First-principles data

1. rhombohedral CaLi2Na2P2 (R-3m): DFT-PBEsol lowest Γ-point phonon frequency excluding acoustic modes (imaginary reported as negative) 134.3 cm^-1, mean electronic dielectric constant ε_∞ 7.801, directionally averaged long-wavelength refractive index 2.793
2. body-centered cubic Na(110) deposited on cubic TiPtGe(110): r²SCAN+rVV10 with HSE06 band edges (remark: this method failed a lab check: a barrier's change between two metals on one substrate) Schottky barrier to the conduction band 1.22 eV, Schottky barrier to the valence band 0.28 eV